PBEsol predicts that KLi3 in Fm-3m (remark: doubtful: the cell and its end members may not have kept one structure) has an energy of mixing from K and Li in the Im-3m structure of 167.1 meV/atom.